DFT results

Crystal	Symmetry	Functional	Result
PtPdLaCa	Amm2	r2SCAN	energy above hull 6 meV/atom; cohesive energy 4.91 eV/atom; states at Fermi level 0.54 per eV per atom; unenhanced Sommerfeld coefficient 5.12 mJ/(mol K²); density 8.26 g/cm³; formation energy with spin-orbit coupling -0.938 eV/atom
CsNa2Te2	P21/m	r2SCAN+rVV10	energy above hull 51 meV/atom; cohesive energy 2.66 eV/atom; states at Fermi level 0.06 per eV per atom; unenhanced Sommerfeld coefficient 0.65 mJ/(mol K²); density 3.90 g/cm³; formation energy with spin-orbit coupling -1.048 eV/atom
CaBa$_5$	Cmmm	r2SCAN	energy above hull 1 meV/atom; cohesive energy 2.04 eV/atom; states at Fermi level 0.91 per eV per atom; unenhanced Sommerfeld coefficient 12.84 mJ/(mol K²); density 3.24 g/cm³
Sc$_3$GeS$_2$	P$\bar{3}$m1	r2SCAN	energy above hull 48 meV/atom; cohesive energy 5.36 eV/atom; states at Fermi level 0.33 per eV per atom; unenhanced Sommerfeld coefficient 4.62 mJ/(mol K²); density 3.98 g/cm³